First-principles data

Within SevenNet-0 (machine-learned potential), monoclinic Ni2Fe3 (space group C2/m) is found to have a unit-cell volume (10 atoms) of 113.5 Å³. Within LDA, 1T-nickel ditelluride is found to have a unit-cell volume (3 atoms) of 63.96 Å³. Within PBEsol, rhombohedral SnCdLi2Si2 (space group R3m) is found to have a unit-cell volume (hexagonal axes) of 355.7 Å³ and a number of formula units Z of 3. Within r2SCAN, Zr2Mn3Cu (space group R-3m) is found to have a unit-cell volume (hexagonal axes) of 299.2 Å³ and a number of atoms in the cell of 18. Within PET-OMAD-S+D3(BJ) (machine-learned potential), orthorhombic CaSr2BaS4 (space group Cmmm) is found to have a unit-cell volume (16 atoms) of 411.8 Å³ and a volume per atom of 25.74 Å³. Within r2SCAN, tetragonal W4VSi3 (space group I4/mcm) is found to have a unit-cell volume of 445.1 Å³ and a number of formula units Z of 4. Within PBEsol, A-type plutonium sesquioxide is found to have a unit-cell volume of 70.04 Å³, a number of formula units Z of 1 and a volume per atom of 14.01 Å³. Within r2SCAN, orthorhombic Pb5SSe4 (space group Immm) is found to have a unit-cell volume of 578.1 Å³ and a number of formula units Z of 2. trigonal C3Ge2Si (space group P3m1) was studied in LDA, where its unit-cell volume equals 65.88 Å³ and its number of atoms in the cell equals 6. Within r2SCAN, rhombohedral BiAg2KCl6 (space group R-3) is found to have a unit-cell volume (hexagonal axes, Z = 3) of 927.6 Å³. Within PBE, cubic perovskite HgCsCl3 is found to have a unit-cell volume (Z = 1) of 157.5 Å³ and a volume per atom of 31.51 Å³. rhombohedral AuPO2 (space group R-3m) was studied in PBE, where its unit-cell volume (hexagonal axes, Z = 3) equals 161.2 Å³. WO(Se2O5)(SeO3) (space group Cc) was studied in r2SCAN+rVV10, where its unit-cell volume equals 746.2 Å³ and its number of formula units Z equals 4. Within r2SCAN+rVV10, tetragonal Ba7Cs3N (space group P4/mbm) is found to have a unit-cell volume of 1444 Å³ and a number of atoms in the cell of 22. PtCu (space group Pm-3m) was studied in PET-MAD-S 1.6 (machine-learned potential), where its unit-cell volume equals 27.03 Å³ and its number of formula units Z equals 1. tetragonal gallium selenide (space group I4/mcm) was studied in PET-OMat-S (machine-learned potential), where its unit-cell volume (Z = 8) equals 389.1 Å³. Within MACE-MPA-0 (machine-learned potential), δ-CuTi (space group P4/mmm) is found to have a unit-cell volume of 28.86 Å³ and a number of formula units Z of 1. Within PBE, hexagonal Co3Mn9Ta4 (space group P-6m2) is found to have a unit-cell volume of 209.3 Å³ and a number of formula units Z of 1. GdPd5In4 (space group P4/m) was studied in r2SCAN, where its unit-cell volume (Z = 1) equals 182.9 Å³. Within SOGGA11, Ni3Ag3Ga2 (space group Pmmm) is found to have a unit-cell volume of 119.7 Å³ and a number of atoms in the cell of 8. monoclinic Al2Ga2Fe2Ba3O12 (space group P2_1) was studied in r2SCAN+U, where its unit-cell volume equals 658.1 Å³ and its number of formula units Z equals 2. Within PET-MAD-S 1.6 (machine-learned potential), tetragonal MgCdCaSi2 (space group I-4m2) is found to have a unit-cell volume of 210.0 Å³ and a number of formula units Z of 2. Within PET-OMat-S (machine-learned potential), tetragonal ZnCdMn2 (space group P4/mmm) is found to have a unit-cell volume of 62.00 Å³, a number of formula units Z of 1 and a volume per atom of 15.50 Å³. Within r2SCAN+rVV10, triclinic EuSiSe3 (space group P-1) is found to have a unit-cell volume (10 atoms) of 272.1 Å³ and a volume per atom of 27.21 Å³. Within SevenNet-l3i5+D3(BJ) (machine-learned potential), KAlTe2 (space group Immm) is found to have a unit-cell volume (Z = 4) of 574.3 Å³. Within r2SCAN, Cu2HfTeS2 (space group C2/m) is found to have a unit-cell volume (Z = 4) of 491.3 Å³. tetragonal BiLuLa (space group I4/mmm) was studied in r2SCAN+rVV10, where its unit-cell volume (Z = 4) equals 374.4 Å³. tetragonal MoPa2 (space group I4/mmm) was studied in r2SCAN, where its unit-cell volume (Z = 2) equals 126.8 Å³ and its volume per atom equals 21.13 Å³. BaCaZnN2 (space group I4mm) was studied in r2SCAN, where its unit-cell volume (10 atoms) equals 197.7 Å³. orthorhombic SnPdSe2 (space group Pbcm) was studied in r2SCAN, where its unit-cell volume equals 364.2 Å³, its number of atoms in the cell equals 16 and its volume per atom equals 22.76 Å³. cubic AlMo6Si (space group Pm-3) was studied in r2SCAN, where its unit-cell volume (8 atoms) equals 118.8 Å³. Within PBEsol, LiVTe2 (space group P63/mmc) is found to have a unit-cell volume of 166.4 Å³, a number of formula units Z of 2 and a volume per atom of 20.79 Å³.